DFT results

formula  space group  functional  result
CsRbS  F-43m  PET-MAD-S 1.6 (machine-learned potential)  cell volume V (12 atoms) 507.4 Å³; volume per atom 42.28 Å³
rock-salt ScS  Fm-3m  PBEsol  cell volume V (Z = 4) 136.4 Å³